Simulation summary

At the DFT (r2SCAN) level, AgPtF6 (#2) shows a volume of the conventional unit cell (16 atoms) of 218.1 Å³.

At the r2SCAN+rVV10 level, Bi2ZrO5 (#14) shows a unit-cell volume (64 atoms) of 952.3 Å³ and a volume per atom of 14.88 Å³.

At the DFT (r2SCAN) level, La2NICl2 (Ima2) shows a unit cell volume (24 atoms) of 657.8 Å³ and a volume per atom of 27.41 Å³.

According to DFT (r2SCAN), Yb2TiS4 (#65) has a conventional cell volume of 316.4 Å³ and a number of formula units Z of 2.

According to r2SCAN+U, Mn2GeO4 (#62) has a volume of the unit cell (28 atoms) of 342.4 Å³.

At the DFT (PBEsol) level, K4BiSb3S4Se4 (#8) shows a unit cell volume (Z = 2) of 871.1 Å³.

According to r2SCAN+rVV10, AgBiS2 (#166) has a unit cell volume (hexagonal axes) of 335.9 Å³ and a number of atoms in the cell of 12.

At the DFT (PBEsol) level, ZrCl3 (#193) shows a unit cell volume (8 atoms) of 235.0 Å³ and a volume per atom of 29.38 Å³.

According to DFT (PBEsol), orthorhombic CaCl2 (#58) has a unit cell volume (Z = 2) of 163.1 Å³.

At the hybrid DFT (HSE06) level, Cu7AgP4 (#215) shows a volume of the conventional unit cell (Z = 1) of 172.6 Å³.

At the DFT (PBEsol) level, Nb2CrRh (P4/mmm) shows a cell volume of 59.75 Å³ and a number of atoms in the cell of 4.

According to PET-OMat-S (machine-learned potential), In4Ga4P2Sb3As3 (#5) has a conventional cell volume (32 atoms) of 900.4 Å³ and a volume per atom of 28.14 Å³.

At the DFT (r2SCAN) level, AgAt (#216) shows a volume of the conventional unit cell of 309.3 Å³ and a number of formula units Z of 4.

According to DFT (PBEsol), MgCd2Zn2Te5 (#160) has a cell volume (hexagonal axes) of 943.7 Å³ and a number of formula units Z of 3.

According to AM05, HfAuAg (#107) has a volume of the conventional unit cell of 106.7 Å³ and a number of atoms in the cell of 6.

According to hybrid DFT (HSE06), In2Al2PSbAs2 (#6) has a unit cell volume of 210.5 Å³ and a number of atoms in the cell of 8.